DFT results

Task: estimate the r2SCAN+rVV10 result for Cs2Ag2ZrTe4 (C222, No. 21) (at 300 kelvin).
Answer: phonon thermal conductivity along the a axis 0.74 W/(m·K), lattice thermal conductivity along [010] 0.56 W/(m·K) and κ_lat (c axis) 0.73 W/(m·K)

Task: estimate the r²SCAN result for BaRhCuZn (R3m, No. 160).
Answer: a-axis resistivity at 300 K 16 uOhm cm and ρ (I ∥ c) at 300 K 62 uOhm cm

Q: What does r²SCAN give for Ca2Au6Zn9 (P6/mmm, No. 191)?
A: The unscreened Drude plasma energy is 5.72 eV, the lowest unscreened intraband plasma energy over electric-field directions is 4.81 eV, the lowest bulk plasmon energy is 8.40 eV, the Q_LSP (−ε′/ε″) at 633 nm is 1.4, the solar-weighted absorptance of an optically thick sample is 24 % and the T_lum (film thickness 10 nm) is 36 %.

Q: What does HSE06 give for Ca on Ga's site next to interstitial F in wurtzite GaN (P63mc) (remark: Ca_Ga–F_i(+1) can rearrange into a lower defect; Ca_Ga–F_i(0) can rearrange into a lower defect; Ca_Ga–F_i can rearrange into a lower defect)?
A: The transition level ε(1+/0) measured from the VBM is 0.33 eV and the donor ionization energy (1+/0) is 2.87 eV.

Q: What does PET-MAD-S 1.6 (machine-learned potential) give for ordered InAs0.5Sb0.5 (Pmm2, No. 25)?
A: The formation energy per atom is -0.29 eV atom⁻¹.

Q: What does HSE06 give for CaLaRhPt (Amm2)?
A: The wavenumber of the lowest-lying optical phonon at the Brillouin zone centre (negative if imaginary) is 65.79 cm^-1.

Task: estimate the r2SCAN+rVV10 with HSE06 band edges result for a Ta2B(001) (I4/mcm) contact on CsPbBr3(010) (Pnma) (remark: this method failed a lab check: a barrier's change between two metals on one substrate).
Answer: Schottky barrier to the valence band 1.00 eV

Q: What does r2SCAN+rVV10 give for hafnium dichloride (HfCl2) (P21/m, No. 11)?
A: The hole density-of-states effective mass is 1.7 m_0, the effective density of states for holes at T = 300 K is 5.4e+19 per cm³ and the E(VB) − E(VB−1) is 0.05 eV.

Q: What does r2SCAN+rVV10 give for Sb4As3 (R-3m, No. 166)?
A: The antimony 5s occupation number per atom is 1.8, the Sb 5s-band center vs. E_F (occupied states) is -9.52 eV, the antimony 5p occupation number per atom is 3.0, the Sb 5p-band center vs. E_F (occupied states) is -3.83 eV, the arsenic 4s occupation number per atom is 1.8 and the As 4s-band center vs. E_F (occupied states) is -11.13 eV.

Task: estimate the r²SCAN result for ScNiCu4 (F-43m, No. 216).
Answer: modulus of rigidity 52.3 GPa, modulus of elasticity 140 GPa, Poisson ratio 0.34, mass density 7.68 g cm⁻³, bulk modulus 145 GPa and Ranganathan–Ostoja-Starzewski anisotropy index 0.00

Q: What does r²SCAN give for Ti5Zn2Sn (I4/mmm, No. 139)?
A: The minimum Ti–Zn interatomic distance is 2.77 angstrom and the minimum Ti–Sn interatomic distance is 2.86 angstrom.

Q: What does rVV10 give for C10H8N2 (P21/c, No. 14)?
A: The electron band mass is 4.80 m_0.

Q: What does r²SCAN give for Cs2Na2CeO4 (C2/m, No. 12)?
A: The hull distance is 44 meV atom⁻¹, the crystal binding energy relative to isolated atoms is 4.21 eV atom⁻¹ and the mass density is 5.08 g cm⁻³.

Task: estimate the r2SCAN+D4 result for thallium selenoiodide (Tl6SeI4) (P4/mnc, No. 128).
Answer: formation energy per atom -0.69 eV atom⁻¹
Experiment gives it a formation enthalpy of -609.7 kJ/mol (298 K, EMF).

Q: What does HSE06+BSE give for Na5CuO2Te (P4/mmm) (+3.6% shear strain between [100] and [001])?
A: The ground-state direct-exciton binding energy is 1.674 eV.

Task: estimate the r2SCAN with spin–orbit coupling result for electrons in delta-Sb2Te (remark: The undoped crystal's own electrons and holes change the coefficient by 10 μV/K or more up to 10¹⁹ per cm³ at 300 K, up to 10²⁰ at 600 K and up to 10²⁰ at 900 K, and the second set's often at heavier doping and lower temperature too. Those values, of which some even have their sign reversed, hang on the gap, and on giving electrons and holes the same relaxation time. r2SCAN usually makes a gap too narrow).
Answer: peak τ-scaled power factor σS²/τ at 300 K 38 ×10¹⁰ W/(m K² s), peak τ-scaled power factor σS²/τ at 600 K 75 ×10¹⁰ W/(m K² s) and peak τ-scaled power factor σS²/τ at 900 K 97 ×10¹⁰ W/(m K² s)

Task: estimate the r²SCAN result for MnRh2In (P4/mmm, No. 123) ((001) in-plane biaxial strain of +2%).
Answer: magnetization M 1.17 μ_B/atom

Q: What does r²SCAN give for the (111) surface of thortveitite-type indium germanate (C2/m, No. 12)?
A: The γ_surf is 1.06 J/m2.

Task: estimate the r²SCAN result for BaSn(AsO4)2 (C2/m, No. 12).
Answer: highest LO frequency of the IR-active modes 950 cm^-1

Q: What does r²SCAN give for Sr2HgIrO6 (R-3)?
A: The formation energy per atom is -1.69 eV atom⁻¹.

Q: What does HSE06 give for Ba7EuIr2O12 (R32, No. 155)?
A: The calculated E_g (direct) is 1.18 eV.

Q: What does r2SCAN+rVV10 give for (C4H4N2)(C6H2O2F4) (P-1, No. 2)?
A: The stiffness coefficient c45 is 0.6 GPa, the stiffness coefficient c46 is -1.3 GPa and the stiffness coefficient c56 is -2.5 GPa.

Q: What does PBEsol give for ordered In0.5Al0.5N (R3m, No. 160) ((10-10) plane strained biaxially by +1.6%, remaining dimensions unchanged)?
A: The strain-induced change in total energy is 7.742 meV atom⁻¹ and the average in-plane stress (tensile positive) is 5.975 GPa.

Task: estimate the MACE-MPA-0 (machine-learned potential) result for Ni7Cd (Fm-3m, No. 225) (in the Ni7Zn lattice).
Answer: compression modulus 246 GPa